Ti3Se4 (C2/m), uniaxial strain ε = +0.75% along [001] by GGA-PBEsol → distance from Ti to its farthest first-shell neighbor 2.729 Å, strain averaged over the two transverse directions -0.288 %